DFT results

rock salt SrTe (space group Fm3̄m), Fe substitutional on Sr (Fe_Sr) by HSE06 => donor level (1+/0) above Ev 0.08 eV, donor level (1+/0) below Ec 2.36 eV, acceptor level (0/1-) above Ev 1.93 eV, acceptor level (0/1-) below Ec 0.52 eV
chalcopyrite GaAgS₂, S monovacancy (V_S) by DD-RSH-CAM => transition level (2+/0) above Ev 1.17 eV, transition level (2+/0) below Ec 1.66 eV, acceptor level (0/1-) above Ev 2.35 eV, acceptor level (0/1-) below Ec 0.48 eV, double acceptor level (1-/2-) above Ev 2.80 eV, double acceptor level (1-/2-) below Ec 0.03 eV
CdGeP₂ chalcopyrite, P-on-Ge antisite (P_Ge) by r2SCAN with HSE06 band edges => donor level (1+/0) above Ev 1.45 eV, donor level (1+/0) below Ec 0.22 eV, acceptor level (0/1-) above Ev 1.49 eV, acceptor level (0/1-) below Ec 0.18 eV
monoclinic PdSeO₃ (space group P2₁/m), Li interstitial (Liᵢ) by DD-RSH-CAM => donor level (1+/0) above Ev 3.50 eV, donor level (1+/0) below Ec 0.99 eV
amorphous O₀.₆La₀.₄, Cr substitutional on La (Cr_La), mean across sites by HSE06 (remark: this method failed its lab check; a learned potential made the glass) => triple donor level (3+/2+) above Ev 0.75 eV, triple donor level (3+/2+) below Ec 4.01 eV, double donor level (2+/1+) above Ev 1.49 eV, double donor level (2+/1+) below Ec 3.27 eV, donor level (1+/0) above Ev 2.28 eV, donor level (1+/0) below Ec 2.48 eV
trigonal Bi₂Mg₂Ba (space group P3̄m1), O substitutional on Bi (O_Bi) by r2SCAN+rVV10 with HSE06 band edges => donor level (1+/0) above Ev 0.52 eV, donor level (1+/0) below Ec 0.60 eV, acceptor level (0/1-) above Ev 0.92 eV, acceptor level (0/1-) below Ec 0.20 eV
HfO2 (space group Pca21), Ti on Hf's site next to a vacancy of O by PBE0 => double donor level (2+/1+) above Ev 3.77 eV, transition level (1+/1-) above Ev 4.60 eV, double acceptor level (1-/2-) above Ev 5.56 eV, transition level (2-/4-) above Ev 6.00 eV
DyPSe3S (space group P-1), interstitial Dy by HSE06 (remark: 4f levels left out) => transition level (3+/1+) above Ev 0.70 eV, transition level (3+/1+) below Ec 1.43 eV
tetragonal CdAg₂O₄ (space group I4₁/a), Cl substitutional on O (Cl_O) by HSE06 (remark: further charges may be stable) => donor level (1+/0) above Ev 1.67 eV, donor level (1+/0) below Ec 0.48 eV
tetragonal scheelite NbLuO₄, Zr substitutional on Lu (Zr_Lu) by r2SCAN with HSE06 band edges (remark: further charges may be stable) => donor level (1+/0) above Ev 4.38 eV, donor level (1+/0) below Ec 0.97 eV
AlScO₃ perovskite, N substitutional on O (N_O), 8d site (0.19, 0.56, 0.69) by r2SCAN with HSE06 band edges (remark: further charges may be stable) => transition level (3+/1+) above Ev 1.17 eV, transition level (3+/1+) below Ec 5.41 eV, donor level (1+/0) above Ev 1.44 eV, donor level (1+/0) below Ec 5.13 eV, acceptor level (0/1-) above Ev 2.22 eV, acceptor level (0/1-) below Ec 4.35 eV
tetragonal Pr₂O₂Te (space group I4/mmm), Zr substitutional on Pr (Zr_Pr) by HSE06 (remark: further charges may be stable; 4f levels left out) => donor level (1+/0) above Ev 1.75 eV, donor level (1+/0) below Ec 0.61 eV
triclinic In₂O₅P (space group P1̄), S substitutional on O (S_O), lattice site 2i, frac. coords [0.26, 0.99, 0.04] by r2SCAN with HSE06 band edges => donor level (1+/0) above Ev 1.09 eV, donor level (1+/0) below Ec 2.26 eV
amorphous O₀.₆₂₅Al₀.₂₅Si₀.₁₂₅, F substitutional on O (F_O), mean across sites by r2SCAN (remark: the same calculation in HSE06 failed its lab check; a learned potential made the glass) => donor level (1+/0) above Ev 3.88 eV, acceptor level (0/1-) above Ev 2.60 eV, transition level (1+/1-) above Ev 3.24 eV
4H-SiC (space group P6₃mc), vanadium substitutional on Si next to a Si monovacancy by HSE06 (remark: V_Si–v_Si(0) can rearrange into a lower defect; V_Si–v_Si can rearrange into a lower defect) => acceptor level (0/1-) above Ev 1.55 eV, acceptor level (0/1-) below Ec 1.59 eV
orthorhombic CdGeN₂ (space group Pna2₁), Ge self-interstitial (Geᵢ) by r2SCAN with HSE06 band edges (remark: further charges may be stable) => double donor level (2+/1+) above Ev 2.19 eV, double donor level (2+/1+) below Ec 0.08 eV